| Crystal | Symmetry | System | Theory | Surface ionisation energy [eV] |
|---|---|---|---|---|
| BiSrBa<sub>3</sub>O<sub>6</sub> | R-3 | (01-12)-oriented surface, outermost layer a half layer of Ba<sub>2</sub>Sr<sub>2</sub>, subsurface O, from the bulk band edges | r2SCAN meta-GGA | 1.89 |
| LuLiTe<sub>2</sub> | P-3m1 | (11-20)-oriented surface, 4.2 Å film | TASK | 6.06 |